Computed values

Crystal & Space group & Method & Result \\
\hline
Sn2Zn2AsP3 & C2, #5 & DFT-r2SCAN & field gradient Vzz (As) -17.2 ×10²¹ V/m²; field gradient's asymmetry (As) 0.55; quadrupole coupling size (As) 129 MHz; highest NQR line (As) 67.7 MHz \\
GaCu6Ba2Si & R-3m, #166 & DFT-r2SCAN & field gradient Vzz (Ba) -8.01 ×10²¹ V/m²; field gradient's asymmetry (Ba) 0.00; quadrupole coupling size (Ba) 45.7 MHz; highest NQR line (Ba) 22.9 MHz; field gradient Vzz (Cu) -3.39 ×10²¹ V/m²; field gradient's asymmetry (Cu) 0.61 \\
LiPaTiSe4 & Imma & r2SCAN+rVV10 & field gradient Vzz (Li) -0.08 ×10²¹ V/m²; field gradient's asymmetry (Li) 0.07; quadrupole coupling size (Li) 0.074 MHz; highest NQR line (Li) 0.037 MHz; field gradient Vzz (Ti) -3.20 ×10²¹ V/m²; field gradient's asymmetry (Ti) 0.65 \\
BiAu9Ca2 & R-3m, #166 & DFT-r2SCAN & field gradient Vzz (Ca) 0.25 ×10²¹ V/m²; field gradient's asymmetry (Ca) 0.00; quadrupole coupling size (Ca) 0.246 MHz; highest NQR line (Ca) 0.053 MHz; field gradient Vzz (Bi) -51.9 ×10²¹ V/m²; field gradient's asymmetry (Bi) 0.00 \\
BiNaKRb & P6_3mc, #186 & r2SCAN+rVV10 & field gradient Vzz (Bi) 0.41 ×10²¹ V/m²; field gradient's asymmetry (Bi) 0.00; quadrupole coupling size (Bi) 4.20 MHz; highest NQR line (Bi) 0.700 MHz \\
BeNaKF4 & P2_1/m, #11 & DFT-r2SCAN & field gradient Vzz (K) -1.83 ×10²¹ V/m²; field gradient's asymmetry (K) 0.31; quadrupole coupling size (K) 2.67 MHz; highest NQR line (K) 1.36 MHz; field gradient Vzz (Na) -0.96 ×10²¹ V/m²; field gradient's asymmetry (Na) 0.57 \\
La3N2 & R-3m, #166 & r2SCAN+rVV10 & field gradient Vzz (N) 0.43 ×10²¹ V/m²; field gradient's asymmetry (N) 0.00; quadrupole coupling size (N) 0.210 MHz; highest NQR line (N) 0.158 MHz \\
IrRuMn2Ti2Si2 & P-4m2, #115 & DFT-r2SCAN & field gradient Vzz (Si) -0.52 ×10²¹ V/m²; field gradient's asymmetry (Si) 0.91 \\
Sc3LiNa2Se6 & C2/m, #12 & DFT-r2SCAN & field gradient Vzz (Na) -0.152 ×10²¹ V/m²; field gradient's asymmetry (Na) 0.04; quadrupole coupling size (Na) 0.382 MHz; highest NQR line (Na) 0.191 MHz; field gradient Vzz (Li) -0.018 ×10²¹ V/m²; field gradient's asymmetry (Li) 0.17 \\
AcPb2KCl8 & Pmmm, #47 & r2SCAN+rVV10 & field gradient Vzz (K) 0.40 ×10²¹ V/m²; field gradient's asymmetry (K) 0.04; quadrupole coupling size (K) 0.589 MHz; highest NQR line (K) 0.295 MHz; field gradient Vzz (Pb) -7.97 ×10²¹ V/m²; field gradient's asymmetry (Pb) 0.84 \\
Fe3Co2P6TeO24 & P1, #1 & r2SCAN+U & field gradient Vzz (Te) -6.13 ×10²¹ V/m²; field gradient's asymmetry (Te) 0.08 \\
Zr2NdLaO7 & Imma, #74 & DFT-r2SCAN & field gradient Vzz (La) -15.3 ×10²¹ V/m²; field gradient's asymmetry (La) 0.04; quadrupole coupling size (La) 76.2 MHz; highest NQR line (La) 16.3 MHz \\